Computed values

HfZrO4 (Pc), Al on Zr's site next to Ga on Hf's site, an ordered alloy / HSE06 (remark: the host may rearrange around Al_Zr–Ga_Hf(0)) / metastable transition level above valence band (0/-1): 1.68 eV / metastable transition level below conduction band (0/-1): 3.90 eV
hexagonal La2O3 (P-3m1), C atom occupying an O lattice site (CO) / r2SCAN (remark: the host may rearrange around C_O(+2)) / metastable transition level above valence band (+3/+2): 1.69 eV / metastable transition level above valence band (+2/+1): 2.27 eV